With DFT (r2SCAN), we obtain for LiGaO<sub>2</sub> (No. 160) a cell volume (hexagonal axes) of 129.0 Å³ and a number of formula units Z of 3. With PET-MAD-S 1.6 (machine-learned potential), we obtain for NaInSiF<sub>6</sub> (No. 149) a volume of the unit cell (9 atoms) of 145.4 Å³. With PET-MAD-S 1.6 (machine-learned potential), we obtain for PdGa<sub>2</sub> (No. 140) a unit cell volume (12 atoms) of 193.8 Å³ and a volume per atom of 16.15 Å³. With MACE-MPA-0 (machine-learned potential), we obtain for KScTi<sub>2</sub>O<sub>6</sub> (No. 38) a unit cell volume of 246.5 Å³, a number of formula units Z of 2 and a volume per atom of 12.33 Å³. Calculations on Sc<sub>4</sub>Ga<sub>5</sub>Si<sub>3</sub> (No. 8) with HISS yield a conventional cell volume of 421.5 Å³ and a number of atoms in the cell of 24. Calculations on TiSiC2 (P63mc) with DFT-PBE yield a unit cell volume (Z = 2) of 94.71 Å³. Calculations on Bi2Sb2Te3 (R-3m) with r2SCAN+D4 yield a conventional cell volume (hexagonal axes) of 707.1 Å³ and a number of formula units Z of 3. With DFT-PBEsol, we obtain for BaMgIn<sub>2</sub> (No. 225) a cell volume (16 atoms) of 458.9 Å³. Calculations on Ag<sub>3</sub>Al (No. 59) with EAM (force field) yield a unit cell volume of 136.5 Å³ and a number of atoms in the cell of 8. Calculations on NbTaMo<sub>4</sub> (No. 156) with optB86b-vdW yield a cell volume V of 97.50 Å³ and a number of formula units Z of 1. Calculations on CoSe (No. 194) with DFT-PBE yield a volume of the conventional unit cell of 58.56 Å³ and a number of formula units Z of 2. With BEEF-vdW, we obtain for Pb<sub>2</sub>OPo (No. 129) a volume of the conventional unit cell of 235.9 Å³, a number of atoms in the cell of 8 and a volume per atom of 29.48 Å³.